| formula | symmetry | system | experiment | theory | remark | result |
|---|---|---|---|---|---|---|
| SrMg5Pt2 | Immm, orthorhombic | - | - | DFT-r2SCAN | - | field gradient Vzz (Sr) 7.74 ×10²¹ V/m²; field gradient's asymmetry (Sr) 0.11; quadrupole coupling size (Sr) 57.1 MHz; highest NQR line (Sr) 9.50 MHz |
| Nb2Co3B2 | C2/m, monoclinic | - | - | DFT-r2SCAN | - | states at the Fermi level per eV per atom of its element (Nb 4d) 0.53; states at the Fermi level per eV per atom of its element (Co 3d) 0.82; states at the Fermi level per eV per atom of its element (B 2p) 0.17 |
| C18H30O2 | P-1 | - | - | r2SCAN+rVV10 shifted to the HSE06 gap | - | refractive index at 589 nm (at 54° from a) 1.57; refractive index at 589 nm (at 46° from c) 1.73; refractive index at 589 nm (at 49° from a) 1.77 |
| P4/mmm MnIr(112)/F-43m InSb(110) | - | - | - | r2SCAN+rVV10 | - | shortest distance across 2.64 Å; interface dipole 0.05 eV |
| In2GaF5 | C2/c, monoclinic | Sn dopant on an In site | - | r2SCAN+rVV10 with HSE06 band edges | further charges may be stable | emission width at 300 K (hole capture at charge 0) 0.58 eV |
| Sr2MgIrO6 | I4/m | - | - | r2SCAN shifted to the HSE06 gap | - | calculated onset above band gap 0.56 eV; onset of direct absorption at 10 per μm 2.29 eV; direct absorption at 589 nm 1.0 per μm; efficiency of an ideal solar cell 0.5 μm thick by direct absorption 16.0 % |
| MgCoNiGa | F-43m, cubic | - | - | DFT-r2SCAN | - | elastic constant (C11) 185 GPa; elastic constant (C12) 98.3 GPa; elastic constant (C44) 105 GPa |
| defect chalcopyrite CdAl2Te4 | I-4 | In on Cd's site | - | DFT-HSE06 | - | transition level above valence band (+1/0) 1.90 eV; transition level below conduction band (+1/0) 0.68 eV; transition level above valence band (0/-1) 1.92 eV; transition level below conduction band (0/-1) 0.65 eV |
| HoAgS2 | P43212 | - | - | r2SCAN shifted to the HSE06 gap | 4f levels left out | calculated onset above band gap 0.31 eV; onset of direct absorption at 10 per μm 3.49 eV; direct absorption at 589 nm 0.00 per μm; efficiency of an ideal solar cell 0.5 μm thick by direct absorption 5.4 % |
| tetragonal CsAgCl2 | - | holes in the valence band | - | r2SCAN + spin-orbit coupling | - | highest power factor over relaxation time (300 K) 16 ×10¹⁰ W/(m K² s); highest power factor over relaxation time (600 K) 30 ×10¹⁰ W/(m K² s); highest power factor over relaxation time (900 K) 40 ×10¹⁰ W/(m K² s) |
| Si18.3Al9.5P6.1O66.1 glass | - | - | - | DFT-r2SCAN | a learned potential made the glass | static dielectric constant 4.206 |
| Cu(111) in contact with CdF2(111) | - | - | - | r2SCAN+rVV10 with HSE06 band edges | - | electron barrier 0.68 eV |
| Mn3Pt | I4/mmm | - | - | DFT-r2SCAN | - | energy of formation -0.48 eV per atom |
| NaLi2Ni(CO3)(PO4) | P21, monoclinic | - | - | r2SCAN+U | - | electrons per atom (filled shells, O 2p) 5.0; band centre from the valence band top (filled shells, O 2p) -3.16 eV |
| Gd2Ge2O7 | C2/m, monoclinic | - | Gd2Ge2O7 (phase not stated): refractive index 1.922 | r2SCAN and HSE06 | - | electronic permittivity 3.21; ionic permittivity 10.6; refractive index 1.79; birefringence 0.053; reflectance below the gap 0.080; electronic polarisability 16.2 Å³ per formula unit |
| Li2HfO3 | C2/c, monoclinic | mobile electrons | - | HSE06 + spin-orbit coupling | - | Seebeck coefficient at 600 K (doping 1e+18 per cm³) -585 μV/K; Seebeck coefficient at 600 K (doping 1e+19 per cm³) -389 μV/K; Seebeck coefficient at 600 K (doping 1e+20 per cm³) -212 μV/K; Seebeck coefficient at 600 K (doping 1e+21 per cm³) -94 μV/K |